Calculated properties

crystal; symmetry; system; method; remark; result
Bi1 Hf1 Sb1; P4/nmm; superlattice with 1/1 periodicity; vdW-DF; doubtful; elastic stiffness c12 70.84 GPa
Mg6 Se8 Ti1; Fm3̄m; -; GGA-PBEsol; -; "elastic stiffness c12 30.35 GPa; elastic stiffness c44 32.63 GPa; Hill-averaged Poisson ratio 0.242; longitudinal wave speed cL in a polycrystal 4.889 km s⁻¹; isotropic aggregate VS 2.850 km s⁻¹; elastic Debye temperature θD 340.5 K"
Mn1 Nb1 Ru2; P4/mmm; -; GGA-PBEsol; -; "elastic stiffness c12 125.9 GPa; elastic stiffness c13 212.7 GPa; elastic stiffness c33 344.0 GPa; elastic stiffness c44 143.3 GPa; largest single-site spin moment (m_max) 3.280 Bohr magnetons; Hill-averaged Poisson ratio 0.306"